Formula, Symmetry, Method, Result
TiZrSi2, P21/m, DFT (r2SCAN), energy above hull 38 meV/atom; cohesive energy 5.78 eV/atom; states at Fermi level 0.24 per eV per atom; unenhanced Sommerfeld coefficient 2.28 mJ/(mol K²); density 4.98 g/cm³
Rh2ZrAl, Fm-3m, DFT (r2SCAN), energy above hull 20 meV/atom; cohesive energy 6.06 eV/atom; states at Fermi level 0.85 per eV per atom; unenhanced Sommerfeld coefficient 8.00 mJ/(mol K²); density 8.62 g/cm³
Bi5Ba8Te, I-4, r2SCAN+rVV10, energy above hull 11 meV/atom; cohesive energy 3.69 eV/atom; states at Fermi level 0.67 per eV per atom; unenhanced Sommerfeld coefficient 22.0 mJ/(mol K²); density 6.39 g/cm³; formation energy with spin-orbit coupling -1.337 eV/atom
PtNi2Ag3O6, C2/m, r2SCAN+U, energy above hull 0.0 meV/atom; states at Fermi level 0.44 per eV per atom; unenhanced Sommerfeld coefficient 12.4 mJ/(mol K²); density 8.23 g/cm³; formation energy with spin-orbit coupling -0.777 eV/atom
NiRh4ZnGa2, P4/mmm, DFT (r2SCAN), energy above hull 2 meV/atom; cohesive energy 4.74 eV/atom; states at Fermi level 0.36 per eV per atom; unenhanced Sommerfeld coefficient 6.72 mJ/(mol K²); density 10.65 g/cm³
Ir3Cu3S8, R-3m, DFT (r2SCAN), energy above hull 44 meV/atom; cohesive energy 4.47 eV/atom; states at Fermi level 0.62 per eV per atom; unenhanced Sommerfeld coefficient 20.4 mJ/(mol K²); density 7.16 g/cm³; formation energy with spin-orbit coupling -0.422 eV/atom
AgMg4Sc, P4/mmm, DFT (r2SCAN), energy above hull 20 meV/atom; cohesive energy 2.38 eV/atom; states at Fermi level 0.55 per eV per atom; unenhanced Sommerfeld coefficient 7.80 mJ/(mol K²); density 3.26 g/cm³
Al2ZnPdIr2Zr3, Amm2, DFT (r2SCAN), energy above hull 7 meV/atom; cohesive energy 5.78 eV/atom; states at Fermi level 0.41 per eV per atom; unenhanced Sommerfeld coefficient 8.73 mJ/(mol K²); density 9.44 g/cm³; formation energy with spin-orbit coupling -0.886 eV/atom
GaNb14Ta, P4/mmm, DFT (r2SCAN), energy above hull 31 meV/atom; cohesive energy 6.34 eV/atom; states at Fermi level 1.25 per eV per atom; unenhanced Sommerfeld coefficient 47.0 mJ/(mol K²); density 9.00 g/cm³; formation energy with spin-orbit coupling -0.043 eV/atom
Ti4W2Si3C3, C2/c, DFT (r2SCAN), energy above hull 81 meV/atom; cohesive energy 6.59 eV/atom; states at Fermi level 0.47 per eV per atom; unenhanced Sommerfeld coefficient 13.2 mJ/(mol K²); density 7.38 g/cm³; formation energy with spin-orbit coupling -0.626 eV/atom
Zr4PtN2, Cmcm, DFT (r2SCAN), energy above hull 28 meV/atom; cohesive energy 6.93 eV/atom; states at Fermi level 0.48 per eV per atom; unenhanced Sommerfeld coefficient 7.91 mJ/(mol K²); density 8.85 g/cm³; formation energy with spin-orbit coupling -1.499 eV/atom
CaIrZnIn, Cmc21, DFT (r2SCAN), energy above hull 64 meV/atom; cohesive energy 3.72 eV/atom; states at Fermi level 0.55 per eV per atom; unenhanced Sommerfeld coefficient 5.16 mJ/(mol K²); density 8.31 g/cm³; formation energy with spin-orbit coupling -0.436 eV/atom
LaCa2Si6, P6/mmm, DFT (r2SCAN), energy above hull 72 meV/atom; cohesive energy 4.46 eV/atom; states at Fermi level 0.52 per eV per atom; unenhanced Sommerfeld coefficient 10.89 mJ/(mol K²); density 3.42 g/cm³
FeZr2Si2, C2/m, DFT (r2SCAN), energy above hull 12 meV/atom; cohesive energy 5.88 eV/atom; states at Fermi level 0.45 per eV per atom; unenhanced Sommerfeld coefficient 5.30 mJ/(mol K²); density 6.00 g/cm³
InSrSi, C2/m, DFT (r2SCAN), energy above hull 54 meV/atom; cohesive energy 3.42 eV/atom; states at Fermi level 0.34 per eV per atom; unenhanced Sommerfeld coefficient 2.40 mJ/(mol K²); density 4.84 g/cm³
Mg6SrBa5, Immm, DFT (r2SCAN), energy above hull 31 meV/atom; cohesive energy 1.90 eV/atom; states at Fermi level 0.80 per eV per atom; unenhanced Sommerfeld coefficient 22.7 mJ/(mol K²); density 3.10 g/cm³